Sr3TiVO7 (I4mm); r2SCAN+U; shortest V–O bond length: 1.87 Å; shortest Ti–O bond length: 1.94 Å; shortest Sr–O bond length: 2.49 Å
tetragonal RbErTe4 (#125); r2SCAN+rVV10; cell volume per atom: 34.5 Å³/atom
rhombohedral La2Pd6B (#166); r²SCAN; ρλ product along the least favorable axis: 40.5 ×10⁻¹⁶ Ω m²
scheelite-type yttrium orthovanadate, (112) surface plane, top layer O, then O; r²SCAN; energy of occupied surface states above the valence band maximum: 0.28 eV; isotropic part of the surface stress tensor (positive for tension): 1.0 N/m